Simulation summary

1. Al4GeO8 in C2/m, gap: HSE06: the Bethe-Salpeter equation (on r2SCAN's bands, from HSE06's gap) first bright exciton energy (based on the HSE06 gap) 5.80 eV